Calculated properties

With DFT (r2SCAN), we obtain for Ba2PtH6 [Cmce] an E above hull of 0.0 meV per atom, a cohesive energy Ec of 3.31 eV/atom, a ρ of 6.07 g/cm^3 and an energy of formation including the spin-orbit interaction of -0.666 eV/atom. With r2SCAN+rVV10, we obtain for C₇H₈ClCuN₃O₂ [P1̄] an E above hull of 210 meV per atom, a cohesive energy Ec of 4.76 eV/atom and a ρ of 2.09 g/cm^3. Calculations on C₁₆H₁₉NO₃S [P1] with r2SCAN+rVV10 yield an E above hull of 169 meV per atom, a cohesive energy Ec of 4.80 eV/atom and a ρ of 1.41 g/cm^3. With r2SCAN+U+rVV10, we obtain for Na2VBr2Cl2 [Cmmm] an E above hull of 13 meV per atom and a ρ of 3.16 g/cm^3. Calculations on Ag₂Cs₂Se₄Zr [C222] with r2SCAN+rVV10 yield an E above hull of 0.0 meV per atom, a cohesive energy Ec of 3.91 eV/atom and a ρ of 5.26 g/cm^3. Calculations on C13H14N4OS [P21] with r2SCAN+rVV10 yield an E above hull of 216 meV per atom, a cohesive energy Ec of 4.86 eV/atom and a ρ of 1.49 g/cm^3. Calculations on CoCrMnO₄ [Imma] with r2SCAN+U yield an E above hull of 75 meV per atom and a ρ of 5.29 g/cm^3. Calculations on CrGaO₆Te [P4₂nm] with r2SCAN+U yield an E above hull of 0.0 meV per atom, a ρ of 6.12 g/cm^3 and an energy of formation including the spin-orbit interaction of -1.832 eV/atom.